First-principles data

* wurtzite GaN, Si substituting for Ga: r²SCAN with HSE06 band edges (remark: further charges may be stable) ε(1+/0) − Ev 3.17 eV, Ec − ε(1+/0) 0.03 eV; vs experimental value: GaN (P63mc): defect level below the conduction band 17 meV (for Si, donor, activation energy, approximate); GaN (wurtzite, P63mc): defect level below the conduction band 0.02 eV (for Si, donor, minimum ionisation energy)